{"formula": "Mg2FeTi3N6", "sg": "P2_1/m, No. 11", "xc": "r2SCAN", "magnetization M [Bohr magnetons per atom]": 0.0}
{"formula": "Ca3LaS4", "sg": "Cmmm, No. 65", "xc": "r2SCAN", "worst-axis resistivity scaling figure of merit ρ_0 × λ [×10⁻¹⁶ Ω m²]": 34.1}
{"formula": "orthorhombic MgSiN2", "sg": "Pna21", "case": "Mg vacancy", "xc": "r²SCAN with HSE06 band edges", "remark": "further charges may be stable", "emission FWHM at room temperature for electron capture in charge state -1 [eV]": 0.63}
{"formula": "WHf2O6", "sg": "C2, No. 5", "xc": "r2SCAN", "remark": "doubtful: it includes the strain energy of another functional's geometry", "enthalpy of formation [eV/atom]": -2.7}
{"formula": "C14H28N2O8", "sg": "P-1", "xc": "r²SCAN+rVV10", "electric field gradient V_zz at N [×10²¹ V/m²]": -3.73, "η of the EFG at N": 0.22, "absolute value of the nuclear quadrupole coupling constant of nitrogen [MHz]": 1.84, "highest N NQR frequency [MHz]": 1.49}
{"formula": "P-3m1 PtSe2(0001) on P21/m TiS3(10-1)", "xc": "r²SCAN+rVV10", "remark": "this method failed a lab check: work of separation", "ideal work of separation [J/m2]": 0.33}
{"formula": "beta-copper pyrophosphate", "xc": "r2SCAN", "density of states effective mass for electrons [m_e]": 13, "effective conduction band density of states (300 K) [cm^-3]": 1.1e+21, "CB1–CB2 separation within the CBM spin channel [eV]": 0.00, "effective mass of holes [m_e]": 6.5, "m_h* (DOS) [m_e]": 11, "VB effective density of states at room temperature [cm^-3]": 9.3e+20}
{"formula": "MgAl2Te4", "sg": "I-42m, No. 121", "case": "temp. 300 K", "xc": "r²SCAN+rVV10", "median speed of the phonons responsible for heat conduction along the easiest heat-flow direction [km/s]": 1.4, "median τ of heat-carrying phonons along the κ_max direction [ps]": 23}
{"formula": "paratellurite (tellurium dioxide)", "case": "(001) biaxial strain, ε = +3%", "xc": "LAK", "harmonic mean of the directional hole effective masses [m_e]": 3.567, "median ħω of optical transitions [eV]": 6.598, "strain-induced change in total energy [meV per atom]": 6.107, "average of the two in-plane principal stresses (tension taken as positive) [GPa]": 2.299}
{"formula": "GdMgPd", "sg": "P-62m", "xc": "r2SCAN", "bulk modulus [GPa]": 73}
{"formula": "In3GaN4", "sg": "Cm, No. 8", "case": "N-on-In antisite (N_{In}), 2a position, fractional coordinates 0, 0, 0, equilibrated with the crystal's decomposition phases", "xc": "r²SCAN with HSE06 band edges", "remark": "further charges may be stable", "E_f(q = +2, E_F = E_VBM) [eV]": 3.74, "E_f(q = +1, E_F = E_VBM) [eV]": 4.72}
{"formula": "TlHPO3", "sg": "P2_1/c, No. 14", "case": "mobile holes (h⁺)", "xc": "HSE06 with spin–orbit coupling", "thermoelectric power (TEP) at 900 K with doping of 1e+18 per cubic centimetre [μV K⁻¹]": 738, "thermoelectric power (TEP) at 900 K with doping of 1e+19 per cubic centimetre [μV K⁻¹]": 539, "thermoelectric power (TEP) at 900 K with doping of 1e+20 per cubic centimetre [μV K⁻¹]": 341, "thermoelectric power (TEP) at 900 K with doping of 1e+21 per cubic centimetre [μV K⁻¹]": 146}
{"formula": "Sc2Ir3Al", "sg": "Cmmm, No. 65", "xc": "r2SCAN", "interband imaginary permittivity ε″ at 3 eV": 9.7, "interband imaginary permittivity ε″ at 5 eV": 15}
{"formula": "C6H8Ag5N3O11S2", "sg": "C2/m, No. 12", "xc": "r²SCAN+rVV10", "density of states effective mass for electrons [m_e]": 8.3, "effective conduction band density of states (300 K) [cm^-3]": 6e+20, "energy of the next conduction band above the lowest one [eV]": 0.02, "effective mass of holes [m_e]": 4.0, "m_h* (DOS) [m_e]": 5.6, "VB effective density of states at room temperature [cm^-3]": 3.3e+20}
{"formula": "Ca2NiFeN2", "sg": "Pmmm, No. 47", "xc": "r2SCAN", "n(Ni 3d) per atom summed over filled states": 8.7, "mean energy of the filled nickel 3d states measured from the Fermi level [eV]": -2.36, "n(Fe 3d) per atom summed over filled states": 6.6, "mean energy of the filled iron 3d states measured from the Fermi level [eV]": -2.49, "n(N 2p) per atom summed over filled states": 4.6, "mean energy of the filled nitrogen 2p states measured from the Fermi level [eV]": -4.05}
{"formula": "Sc5HfGa3", "sg": "P6_3/mcm, No. 193", "xc": "r2SCAN", "DOS at the Fermi level (SOC included) [per eV per atom]": 0.78}
{"formula": "β-GaSe", "sg": "P63/mmc", "case": "N on Se's site", "xc": "r²SCAN+rVV10 with HSE06 band edges", "emission FWHM at room temperature for electron capture in charge state 0 [eV]": 0.24}
{"formula": "Tl2Ni2O5", "sg": "P4/mmm, No. 123", "xc": "r²SCAN+U", "DOS at the Fermi level (SOC included) [per eV per atom]": 0.28}
{"formula": "B2AsP", "sg": "I-42d, No. 122", "xc": "r2SCAN", "ν of the strongest IR band [cm-1]": 774, "integrated intensity of the strongest infrared absorption band [km/mol]": 77.9, "total intensity of the IR-active modes [km/mol]": 132, "maximum polar-mode LO frequency ω_LO [cm-1]": 793}
{"formula": "CaLa2GaN", "sg": "P4/mmm, No. 123", "xc": "r²SCAN+rVV10", "CIELAB lightness L*": 75, "CIELAB a*": 0.00, "CIE b*": 3, "C*": 3}
{"formula": "La4TiO4Se4", "sg": "C2/m, No. 12", "xc": "r²SCAN with spin–orbit coupling", "remark": "The undoped crystal's own electrons and holes change the coefficient by 10 μV/K or more up to 10¹⁸ per cm³ at 600 K and up to 10¹⁹ at 900 K, and the second set's often at heavier doping and lower temperature too. Those values, of which some even have their sign reversed, hang on the gap, and on giving electrons and holes the same relaxation time. r2SCAN usually makes a gap too narrow. HSE06 gives these bands a gap of 1.42 eV", "intrinsic charge-carrier density (n_i, 600 K) [cm^-3]": 1.8e+17, "intrinsic charge-carrier density (n_i, 900 K) [cm^-3]": 3.9e+18}
{"formula": "Sr4InSn3", "sg": "Pmm2, No. 25", "xc": "r2SCAN", "unscreened Drude ħω_p [eV]": 2.12, "smallest principal value of unscreened ħω_p [eV]": 0.59, "energy of the lowest plasmon mode [eV]": 10.81, "total solar absorptance of an opaque surface [%]": 58, "VLT (10 nm film) [%]": 26, "spectral width of the hyperbolic regime [eV]": 0.44}
{"formula": "W2Si3As3S4", "sg": "P-6", "xc": "r²SCAN+D4", "D_calc [g cm⁻³]": 5.22, "decomposition energy (negative if stable) [meV per atom]": 23}
{"formula": "Sr2Rh3PdGe4", "sg": "P-4m2, No. 115", "xc": "r2SCAN", "reflectance at 450 nm [%]": 44, "reflectance at 550 nm [%]": 52, "reflectance at 633 nm [%]": 63, "reflectance at 650 nm [%]": 66}
{"formula": "Sr3Ga2N4", "sg": "Pnna, No. 52", "case": "n-type conduction", "xc": "HSE06 with spin–orbit coupling", "thermoelectric power (TEP) at room temperature with doping of 1e+18 per cubic centimetre [μV K⁻¹]": -327, "thermoelectric power (TEP) at room temperature with doping of 1e+19 per cubic centimetre [μV K⁻¹]": -147, "thermoelectric power (TEP) at room temperature with doping of 1e+20 per cubic centimetre [μV K⁻¹]": -40}
{"formula": "Mg3In2Bi", "sg": "P4/mmm, No. 123", "xc": "r2SCAN", "average volume of magnesium atoms by Bader partitioning [Å^3]": 8.8, "average volume of indium atoms by Bader partitioning [Å^3]": 39.0, "average volume of bismuth atoms by Bader partitioning [Å^3]": 40.6}
{"formula": "NaLiZnSiSe4", "sg": "Pc", "xc": "HSE06", "remark": "doubtful", "harmonic mean of the directional hole effective masses [m_e]": 1.359}
{"formula": "In3Ga9Sn2", "sg": "Immm, No. 71", "xc": "r2SCAN", "electric field gradient V_zz at Sn [×10²¹ V/m²]": -3.90, "η of the EFG at Sn": 0.92}
{"formula": "TaCo2Al", "sg": "Fm-3m, No. 225", "case": "substitutional Si impurity at the Al site (Si_{Al}), 1-in-8 replacement", "xc": "PBEsol", "density of states within about 0.4 eV of the Fermi energy [states/eV per atom]": 0.587, "spin polarisation of the electronic states near the Fermi level [%]": -17.44, "net spin magnetic moment per cell [Bohr magnetons]": 15.81, "highest spin magnetic moment among all atomic sites [Bohr magnetons]": 0.998}
{"formula": "PbMgSSe", "sg": "P-4m2, No. 115", "xc": "HISS+SOC", "effective mass of electrons [m_e]": 0.49}
{"formula": "CaNb2O4", "sg": "Pbcm, No. 57", "xc": "r2SCAN", "√⟨u²⟩ per Cartesian component for Ca at 298 K [Å]": 0.073, "√⟨u²⟩ per Cartesian component for Nb at 298 K [Å]": 0.047, "√⟨u²⟩ per Cartesian component for O at 298 K [Å]": 0.065}
{"formula": "Na3MoF6", "sg": "P2_1/c, No. 14", "xc": "r²SCAN+U", "average volume of sodium atoms by Bader partitioning [Å^3]": 8.2, "average volume of molybdenum atoms by Bader partitioning [Å^3]": 12.7, "average volume of fluorine atoms by Bader partitioning [Å^3]": 15.6}